monoclinic ZrO2 (P21/c), complex of yttrium incorporated on the zirconium sublattice and chlorine incorporated on the oxygen sublattice | PBE0 (remark: the host may rearrange around Cl_O–Y_Zr(+2); the host may rearrange around Cl_O(+3)) | pair binding energy ((Cl_{O}–Y_{Zr})^{2+} formed from Cl_{O}^{3+} + Y_{Zr}^{-}, energy cost of separating the pair) 0.85 eV
monoclinic HfO2 (P21/c), Al on Hf's site next to N on O's site | HSE (remark: Al_Hf–N_O(+4) has rearranged away from the named sites; the host may rearrange around Al_Hf(+1); the host may rearrange around N_O(+6); N_O(+6) may not be converged) | pair binding energy (Fermi level at the host's own trapped hole's level, energy cost of separating the pair) 2.33 eV
alpha-Al2O3 (R-3c), F on O's site next to Ge on Al's site | PBE0 (remark: some electrons of F_O–Ge_Al(-3) may be the host's own) | pair binding energy ((F_{O}–Ge_{Al})^{3-} formed from F_{O}^{-} + Ge_{Al}^{2-}, energy cost of separating the pair) 2.14 eV
InGaZnO4 (P2/m), complex of nitrogen incorporated on the oxygen sublattice and antisite gallium on the zinc sublattice, alloy in an ordered configuration | r²SCAN (remark: Ga_Zn–N_O(+4) may not be converged; the host may rearrange around N_O(+3); N_O(+3) may not be converged) | pair binding energy ((Ga_{Zn}–N_{O})^{4+} formed from Ga_{Zn}^{+} + N_{O}^{3+}, energy cost of separating the pair) -1.33 eV
monoclinic Ga2O3, complex of the oxygen self-interstitial and sulfur incorporated on the oxygen sublattice | HSE (remark: S_O–O_i(+2) has rearranged away from the named sites) | pair binding energy (EF = Ev + Eg/2, energy cost of separating the pair) 1.70 eV
HfZrO4 (Pc), Ga on Hf's site next to La on Hf's site, an ordered alloy | HSE (remark: the host may rearrange around Ga_Hf–La_Hf(+1); a lower state of Ga_Hf–La_Hf(+1) may be missing; the host may rearrange around Ga_Hf(+1); the host may rearrange around La_Hf(+2)) | pair binding energy (Fermi level at the host's own trapped hole's level, energy cost of separating the pair) 1.34 eV
alpha-quartz SiO2 (P3221), As on Si's site next to Mg on Si's site | HSE (remark: As_Si–Mg_Si(-3) has rearranged away from the named sites; the host may rearrange around As_Si–Mg_Si(-3); As_Si–Mg_Si(-3) may not be converged) | pair binding energy ((As_{Si}–Mg_{Si})^{3-} formed from As_{Si}^{-} + Mg_{Si}^{2-}, energy cost of separating the pair) -1.46 eV
diamond cubic Si (Fd-3m), Ga on Si's site next to interstitial Cr | HSE | pair binding energy (p-type limit, EF = Ev, energy cost of separating the pair) 0.86 eV | pair binding energy (EF = Ev + Eg/2, energy cost of separating the pair) 0.60 eV | pair binding energy (n-type limit, EF = Ec, energy cost of separating the pair) 0.60 eV | pair binding energy (neutral defects, energy cost of separating the pair) 1.73 eV